Simulation summary

Formula; Space group; System; Functional; Remark; WF [eV]
(100) Ba2Bi3 surface; Immm; -; r2SCAN+rVV10; -; 3.1
(0001) Hf2ZrC3 surface; P-3m1; a half-occupied layer of Zr termination above C; r2SCAN; -; 2.6
Nb2CSSe; P3m1; nanosheet, 1 layer; r2SCAN+rVV10; doubtful; 5.2
(10-10) Mg3PtAl3Ge2 surface; P-62m; 5.8 Å film; PBEsol; -; 4.1
Ti4CuAu3; Pmm2; (010) surface; r2SCAN; -; 4.3
NaPaPd6; P4/mmm; (201) surface; r2SCAN; -; 3.9
(111) CoPt3 surface; Pm-3m; 11.1 Å film; vdW-DF-cx+SOC; -; 5.5
(11-20) Ni2AgCuIn2 surface; P3m1; 6.5 Å film; r2SCAN; -; 4.5
Nb2IrAl3; P63/mmc; (21-30) surface; PBEsol; -; 4.0
(110) TiMoC surface; I41md; 4.5 Å film; r2SCAN; -; 3.4
(11-20) Y3Pd4 surface; R-3; Pd termination above Y; r2SCAN; -; 3.8
(331) L21 Ni2ZrIn surface; -; no spin; r2SCAN; -; 3.8